Computed values

formula, symmetry, system, functional, remark, result
orthorhombic BaSbAs, Amm2, Mössbauer signal from 121Sb nuclei, r2SCAN+rVV10, -, ⟨δ⟩ relative to InSb -1.38 mm/s
tetragonal TiPdPtCu, I-4m2, -, DFT-r2SCAN, -, DOS at EF 0.43 per eV per atom
orthorhombic Rb₂PrCl₅, Pnma, -, r2SCAN+rVV10, -, shortest Pr–Cl bond length 2.78 Å; shortest Rb–Cl bond length 3.23 Å
cubic Sc2O3, Ia-3, interstitial Fe, r2SCAN with HSE06 band edges, further charges may be stable, (+4/+3) CTL below the CBM 5.08 eV; (+3/+2) CTL above the VBM 1.83 eV; (+3/+2) CTL below the CBM 3.87 eV; (+2/+1) CTL above the VBM 2.75 eV; (+2/+1) CTL below the CBM 2.95 eV